Task: estimate the r²SCAN result for the (201) surface of Ir2Pt6BeSi3 (Cmmm).
Answer: surface energy 2.20 J/m^2

Q: What does r²SCAN give for ErTiSi (P4/nmm)?
A: The Er 5d partial density of states at the Fermi level per eV per Er atom is 0.54, the Ti 3d partial density of states at the Fermi level per eV per Ti atom is 0.51 and the Si 3p partial density of states at the Fermi level per eV per Si atom is 0.10.

Q: What does HSE give for the (1 0 0) surface of α'-strontium orthosilicate (Pnma, #62) (outermost layer Sr, subsurface O, 2 O, Si and Sr2O2, from the bulk band edges)?
A: The surface electron affinity (EA) is 0.09 eV.

Task: estimate the r²SCAN result for orthorhombic AgZnIn2 (Amm2, #38).
Answer: Ag–Zn nearest-neighbor distance 2.68 angstrom, Zn–In nearest-neighbor distance 2.76 angstrom and Ag–In nearest-neighbor distance 2.81 angstrom

Task: estimate the MS0 result for the (0 0 1) surface of orthorhombic Bi2SSe2 (Pnma, #62) (11.5 Å thin film) (remark: doubtful: it includes the strain energy of another functional's geometry).
Answer: surface energy 0.21 J/m^2

Q: What does r²SCAN+rVV10 give for rhombohedral HfNbZrS6 (R3, #146)?
A: The enthalpy of formation is -1.63 eV/atom.

Task: estimate the r²SCAN+rVV10 result for orthorhombic Yb(OH)2Cl (Pnma, #62).
Answer: n-type DOS effective mass 43 m0, conduction-band effective DOS at 300 K 7e+21 per cm³, energy of the next same-spin conduction band above the lowest conduction band 0.00 eV, effective hole mass 2.1 m0, in-plane m_h* 1.7 m0 and m_h* (DOS) 2.8 m0

Task: estimate the HSEsol result for alpha-TeVO4 (P21/c, #14).
Answer: largest atomic spin magnetic moment 1.023 μ_B

Task: estimate the r²SCAN result for TaV2B (Cmcm).
Answer: bulk resistivity times mean free path along the axis where the product is largest 21.2 ×10⁻¹⁶ Ω m²

Q: What does r²SCAN + SOC give for holes in trigonal ZrSn2O6 (P-31m, #162)?
A: The thermoelectric power (TEP) at 600 K with doping of 1e+18 per cubic centimetre is 837 μV/K, the thermoelectric power (TEP) at 600 K with doping of 1e+19 per cubic centimetre is 638 μV/K, the thermoelectric power (TEP) at 600 K with doping of 1e+20 per cubic centimetre is 440 μV/K and the thermoelectric power (TEP) at 600 K with doping of 1e+21 per cubic centimetre is 244 μV/K.

Q: What does r²SCAN give for hexagonal MgCo6Ge6 (P6/mmm, #191)?
A: The bulk modulus is 173 GPa.

Task: estimate the r²SCAN+rVV10 result for Rb2PuO2Cl4 (C2/m).
Answer: magnetic moment 0.00 μ_B/atom

Q: What does HSE give for trigonal MgTlBiCl6 (P312, #149) (under biaxial strain of +1.2% in the (11-20) plane)?
A: The calculated band gap E_g is 4.60 eV.

Q: What does r²SCAN+rVV10 give for CsTl2BS3 (P21/m)?
A: The energy separation ΔE to the next valence band is 0.04 eV.

Q: What does r²SCAN give for trigonal CaPtWO6 (P312, #149) (lattice fixed to that of SrPtWO6)?
A: The lowest Γ-point phonon frequency excluding acoustic modes (imaginary reported as negative) is 99.36 1/cm.

Q: What does r²SCAN give for the (1 1 0) surface of orthorhombic Ir2ZrSi (Pnma, #62)?
A: The surface energy is 1.98 J/m^2.

Task: estimate the r²SCAN with HSE06 band edges result for Cl on F's site in cubic BaF2 (Fm-3m) (remark: further charges may be stable).
Answer: ZPL of the conduction-band-to-defect transition (initial charge state +2) 7.02 eV, Franck–Condon shift for electron capture at charge +2 3.82 eV, average phonon energy ⟨ħω⟩ for electron trapping at a defect of charge +2 54 meV, lower bound on the Huang–Rhys factor S for electron capture in charge state +2 71.1, classical ΔE_b for nonradiative electron capture at charge +2 0.67 eV and vertical emission energy for radiative electron capture by the +2 state 3.20 eV

Q: What does r²SCAN give for HZnOF (Pnma) (+1.5% shear strain between [100] and [010])?
A: The lowest Γ-point phonon frequency excluding acoustic modes (imaginary reported as negative) is 71.12 1/cm.

Task: estimate the r²SCAN result for triclinic NaMg5CdInO8 (P1, #1).
Answer: enthalpy of formation -2.44 eV/atom

Task: estimate the r²SCAN result for orthorhombic Sc2Zr5Al (Amm2, #38).
Answer: bulk resistivity times mean free path along the axis where the product is largest 25.9 ×10⁻¹⁶ Ω m²

Q: What does HSE give for Al on Zr's site next to Mg on Zr's site in monoclinic ZrO2 (P21/c) (remark: the host may rearrange around Al_Zr–Mg_Zr(+1))?
A: The total magnetic moment in charge state +1 is 2 μ_B.

Q: What does HISS give for tetragonal BaSc2O2 (I4/mmm, #139)?
A: The DOS near E_F (about ±0.2 eV) is 0.221 states/eV per atom, the polycrystalline shear modulus in the Voigt-Reuss-Hill approximation is 26.91 GPa, the Hill Young's modulus E_H is 67.10 GPa, the c11 is 104.5 GPa, the c12 is 18.41 GPa and the c13 is 24.14 GPa.

Task: estimate the r²SCAN result for monoclinic Mg5Ru (C2/m, #12).
Answer: CIE L* 80, color coordinate a* 0.00, color parameter b* -6 and chroma C* 6

Q: What does HSE give for cubic Rb2CoF6 (Fm-3m, #225)?
A: The optical dielectric constant is 2.19, the refractive index n is 1.48, the birefringence δ is 0.000, the sub-bandgap reflectance is 0.037 and the electronic polarizability volume is 10.1 Å³ per formula unit.

Task: estimate the r²SCAN+U result for tetragonal Mg30ZnFeO32 (P4/mmm, #123).
Answer: energy separation to the next valence band of the same spin 1.86 eV and energy distance to the opposite-spin VBM 0.79 eV

Q: What does r²SCAN give for TiTaC (P3m1)?
A: The density of states at the Fermi energy is 0.65 per eV per atom.

Q: What does r²SCAN+U give for orthorhombic CsCuScF6 (Imma, #74)?
A: The hull distance is 0.0 meV per atom and the mass per unit volume is 3.96 g/cm³.

Q: What does r²SCAN+DMFT at 600 K with a fixed double counting give for tetragonal YTiSi (P4/nmm, #129)?
A: The proportion of states on the magnetic ions at the poorer edge of the DMFT band gap, defined as 0 if the gap is absent or set by a broad band is 0.00 %.

Task: estimate the r²SCAN result for tetragonal BaRuRhP2 (I-4m2, #119).
Answer: imaginary part of the interband dielectric function at 0.5 eV 10, imaginary part of the interband dielectric function at 0.75 eV 4.9, imaginary part of the interband dielectric function at 1 eV 8.5, imaginary part of the interband dielectric function at 1.25 eV 16, imaginary part of the interband dielectric function at 1.5 eV 15 and imaginary part of the interband dielectric function at 2 eV 14

Task: estimate the r²SCAN result for tetragonal TiCoGa5 (P4/mmm, #123).
Answer: position of the reflectivity dip 550 nm and reflectance at the dip 49 %

Q: What does r²SCAN give for rhombohedral Ga3O3(AsO4) (R3m, #160) (remark: signs depend on the cell's orientation)?
A: The d33 (SHG) is 0.68 pm/V, the d31 (SHG) is -0.41 pm/V and the d22 (SHG) is -0.18 pm/V.

Task: estimate the r²SCAN result for cubic Tb3Cu3Sb4 (I-43d, #220).
Answer: maximum longitudinal piezoelectric modulus e 0.80 C m⁻², highest longitudinal piezoelectric charge constant d 7.2 pC/N, highest shear-mode piezoelectric charge coefficient 12.4 pC/N, abs(d_h) 0.0 pC/N, maximum longitudinal g coefficient 25.9 mV m/N and highest electromechanical coupling constant K² (thickness mode) 1.5 %